DFT results

At the r2SCAN level, NiPdScSi₃ [I4/mmm] shows an absorptive part of the interband relative permittivity at 3 eV of 16 and an absorptive part of the interband relative permittivity at 5 eV of 9.5. According to r2SCAN, AsBLa₂Pd₆ [R3̄m] has an absorptive part of the interband relative permittivity at 0.5 eV of 53, an absorptive part of the interband relative permittivity at 0.75 eV of 28, an absorptive part of the interband relative permittivity at 1 eV of 30, an absorptive part of the interband relative permittivity at 1.25 eV of 25, an absorptive part of the interband relative permittivity at 1.5 eV of 18 and an absorptive part of the interband relative permittivity at 2 eV of 18. According to r2SCAN, Nb₂TaW [F4̄3m] has an absorptive part of the interband relative permittivity at 0.5 eV of 31, an absorptive part of the interband relative permittivity at 0.75 eV of 12, an absorptive part of the interband relative permittivity at 1 eV of 8.2, an absorptive part of the interband relative permittivity at 1.25 eV of 10, an absorptive part of the interband relative permittivity at 1.5 eV of 14 and an absorptive part of the interband relative permittivity at 2 eV of 16. According to r2SCAN, Sc4CBi2 [I4/mmm] has an absorptive part of the interband relative permittivity at 0.5 eV of 39, an absorptive part of the interband relative permittivity at 0.75 eV of 32, an absorptive part of the interband relative permittivity at 1 eV of 21, an absorptive part of the interband relative permittivity at 1.25 eV of 13, an absorptive part of the interband relative permittivity at 1.5 eV of 6.8 and an absorptive part of the interband relative permittivity at 2 eV of 8.9. At the r2SCAN level, BNRuY [P4/nmm] shows an absorptive part of the interband relative permittivity at 3 eV of 10 and an absorptive part of the interband relative permittivity at 5 eV of 6.1. According to r²SCAN+rVV10, Br₂ISbYb₃ [P4/mmm] has an absorptive part of the interband relative permittivity at 0.5 eV of 12, an absorptive part of the interband relative permittivity at 0.75 eV of 6.6, an absorptive part of the interband relative permittivity at 1 eV of 4.1, an absorptive part of the interband relative permittivity at 1.25 eV of 2.9, an absorptive part of the interband relative permittivity at 1.5 eV of 2.1 and an absorptive part of the interband relative permittivity at 2 eV of 2.7. According to r2SCAN, Pd₂Pt₂Rh [R3̄m] has an absorptive part of the interband relative permittivity at 3 eV of 12 and an absorptive part of the interband relative permittivity at 5 eV of 4.8. At the r2SCAN level, Ag₆LaZn₆ [Immm] shows an absorptive part of the interband relative permittivity at 3 eV of 6.8 and an absorptive part of the interband relative permittivity at 5 eV of 5.4.